Crystal, Space group, Method, Result
Bi2PdLa, #129, DFT (PBEsol), unit cell volume (Z = 2) 210.9 Å³
Cd2Li2PSb, #160, PET-OMat-S (machine-learned potential), unit cell volume (hexagonal axes) 401.7 Å³; number of formula units Z 3
Ir2SrGe2, #129, r2SCAN meta-GGA, unit cell volume (Z = 2) 188.0 Å³
Ni2La3Si2N3, #139, r²SCAN+rVV10, unit cell volume (20 atoms) 316.2 Å³
Al2Ni5Cu, #139, DFT-LDA, unit cell volume (Z = 2) 170.5 Å³
GaAlLi2K4P4, #23, PET-OMAD-S (machine-learned potential), unit cell volume 541.6 Å³; number of formula units Z 2
GaBAsSb, #160, DFT (PBEsol), "unit cell volume (hexagonal axes, Z = 3) 243.0 Å³"
Hg2PBr, #160, DFT-LDA, unit cell volume (hexagonal axes) 337.7 Å³; number of atoms in the cell 12
BiAs3O6, #2, r2SCAN meta-GGA, unit cell volume 323.4 Å³; number of formula units Z 2
NiMgGeO4, #74, r²SCAN+U, unit cell volume (28 atoms) 280.0 Å³
AlGa2As3, I-4m2, DFT (PBEsol), unit cell volume (12 atoms) 273.5 Å³
Ti3Si, I-4, r2SCAN meta-GGA, unit cell volume (Z = 8) 520.6 Å³
AlLuF6, #201, r2SCAN meta-GGA, unit cell volume (Z = 4) 466.9 Å³
InZnAgMn, #99, AM05, unit cell volume 63.90 Å³; number of atoms in the cell 4; volume per atom 15.97 Å³
Sn6GeC9, R3m, DFT (PBE), unit cell volume (hexagonal axes) 732.8 Å³; number of formula units Z 3
KCsO2Cl, #8, BEEF-vdW, unit cell volume 295.2 Å³; number of formula units Z 2